Computed values

Formula & Space group & Method & Remark & Total magnetic moment [μB per formula unit] \\
\hline
monoclinic lead titanium rhenium oxide (Pb₂TiReO₆) & C2/m & r2SCAN meta-GGA & - & 0.00 \\
W$_{3}$MoS$_{8}$ & P$\bar{6}$m2, no. 187 & rev-vdW-DF2 & - & 0.00 \\
CsGdTeS & P$\bar{6}$m2, no. 187 & r²SCAN+rVV10 & - & 0.00 \\
Cu2NiSiS4 & Fmm2 & r2SCAN meta-GGA & - & 0.00 \\
LaLuZn$_{4}$ & F$\bar{4}$3m, no. 216 & r2SCAN meta-GGA & - & 0.00 \\
Y$_{3}$Au$_{7}$In$_{2}$ & I4/mmm, no. 139 & r2SCAN meta-GGA & - & 0.00 \\
SrC$_{4}$O$_{4}$ & C2/c, no. 15 & r2SCAN meta-GGA & - & 0.00 \\
NpPt$_{2}$Ge$_{2}$ & P2$_{1}$/c, no. 14 & r2SCAN meta-GGA & - & 0.00 \\
Ba$_{3}$CrPu$_{2}$O$_{9}$ & P3m1, no. 156 & r²SCAN+U & - & 4.00 \\
TiZn & P4/mmm, no. 123 & vdW-DF2 & - & 0.00 \\
BaSrV2O7 & Immm & r2SCAN meta-GGA & - & 0.00 \\
Ti$_{2}$RePd & P4/mmm, no. 123 & DFT (PBE) & - & 0.00 \\
MoSbF$_{6}$ & R$\bar{3}$, no. 148 & DFT (PBEsol) & another spin order may be lower & 3.00 \\
Ag$_{3}$NbO$_{4}$ & P$\bar{1}$, no. 2 & r2SCAN meta-GGA & - & 0.00 \\
Rh$_{2}$Al$_{2}$Bi & P2$_{1}$/m, no. 11 & r²SCAN+rVV10 & - & 0.00 \\
VSe2 & P63/mmc & r²SCAN+rVV10 & the magnetic order is undecided & 0.01 \\